r2SCAN+U+rVV10, by a search for non-collinear orders gives MnFe₆In₄AlO₁₈ (#1) a net moment μ_net with unconstrained spin directions of 0.00 μB per formula unit. r2SCAN+U, by a search for non-collinear orders gives YCu3CrTc3O12 (R-3) a net moment μ_net with unconstrained spin directions of 3.44 μB per formula unit.